Calculated properties

Li2CuP (P63/mmc, No. 194) / HSE06 / volume of the unit cell (Z = 2) 108.1 Å³
orthorhombic BaZn2As2 / PBE0 / unit cell volume 467.2 Å³ / number of formula units Z 4
MgCdZr2Zn2 (Imma, No. 74) / r²SCAN / unit cell volume 463.9 Å³ / number of formula units Z 4
GaBPSb (P3m1, No. 156) / LDA / cell volume V 74.46 Å³ / number of atoms in the cell 4
Sr4MgTe5 (I4/mmm, No. 139) / PET-OMat-S (machine-learned potential) / volume of the conventional unit cell (Z = 2) 720.8 Å³ / volume per atom 36.04 Å³
BaZr2CoNiBiSb2 (P3m1, No. 156) / r²SCAN / unit cell volume (Z = 1) 194.8 Å³
La2NiTiO6 (P21/m, No. 11) / r²SCAN+U / unit cell volume (Z = 2) 245.0 Å³
RbK2InCl4 (P2/m, No. 10) / LDA / cell volume (Z = 1) 234.0 Å³ / volume per atom 29.25 Å³
Co2Ge (Pnma, No. 62) / MACE-MPA-0 (machine-learned potential) / conventional cell volume 138.9 Å³ / number of atoms in the cell 12
Sc2AgAl8 (P4/mmm, No. 123) / r²SCAN / unit cell volume 192.7 Å³ / number of atoms in the cell 11
Cs5La6CuSe12 (P321, No. 150) / r²SCAN+rVV10 / volume of the conventional unit cell (Z = 2) 1701 Å³
BaMg2AsBi (P3m1, No. 156) / PET-MAD-S 1.6 (machine-learned potential) / volume of the conventional unit cell (5 atoms) 152.8 Å³
Ni5Ag3In4 (P3m1, No. 156) / PET-OMat-S (machine-learned potential) / cell volume V 190.7 Å³ / number of formula units Z 1
half-Heusler HfNiSn (F-43m, No. 216) / r²SCAN+D4 / volume of the conventional unit cell 223.0 Å³ / number of formula units Z 4
Ti2TaNb2Ru5 (R-3m, No. 166) / GGA-PBE / unit cell volume (hexagonal axes, 30 atoms) 464.1 Å³
I (I4/mmm, No. 139) / GGA-PBE / volume of the conventional unit cell (2 atoms) 96.40 Å³ / volume per atom 48.20 Å³